DFT results

With HSE, we obtain for cubic Lu₂Mn₂O₇ (Fd3̄m, #227) a net moment of 6.00 μB/formula unit.

With r²SCAN, we obtain for monoclinic Y₅Ir₂ (C2/c, #15) a net moment of 0.00 μB/formula unit.

Calculations on monoclinic Li₃PaSe₄ (C2/m, #12) with r2SCAN+rVV10 yield a net moment of 0.00 μB/formula unit.

With HSE, we obtain for RbTlSb2Te4 (R-3m) a net moment of 0.00 μB/formula unit.

Calculations on trigonal RbCaVI₆ (P312, #149) with r²SCAN (remark: another spin order may be lower) yield a net moment of 2.00 μB/formula unit.

With r2SCAN+U, we obtain for Ba2CuMoO6 (I4/mmm) a net moment of 0.00 μB/formula unit.

Calculations on Mn4Ni15In (P4/mmm) with r²SCAN yield a net moment of 23.12 μB/formula unit.

With GGA-PBEsol, we obtain for V4FeS8 (F-43m) a net moment of 4.56 μB/formula unit.

With r²SCAN, we obtain for tetragonal WOBr₃ (P4₂nm, #102) a net moment of 0.00 μB/formula unit.

Calculations on tetragonal Sr₃CoNbN₄ (P4̄2m, #111) with r²SCAN (remark: the magnetic order is undecided) yield a net moment of 2.01 μB/formula unit.

Calculations on trigonal AlZrTe (P3̄m1, #164) with r2SCAN+rVV10 yield a net moment of 0.00 μB/formula unit.

With mBEEF, we obtain for tetragonal Ti₄CoHg (P4/mmm, #123) a net moment of 0.34 μB/formula unit.

With r2SCAN+rVV10, we obtain for monoclinic Cu₂MgSiSeS₃ (Cm, #8) a net moment of 0.00 μB/formula unit.

With GGA-PBEsol, we obtain for monoclinic BaMoAsPO₈ (Cm, #8) (remark: another spin order may be lower) a net moment of 2.00 μB/formula unit.

Calculations on tetragonal CsTlMnCl₄Br₂ (I4̄m2, #119) with r²SCAN (remark: another spin order may be lower) yield a net moment of 3.00 μB/formula unit.

With r²SCAN, we obtain for tetragonal Ca₃Cu₄MgN₄ (P4̄m2, #115) a net moment of 0.00 μB/formula unit.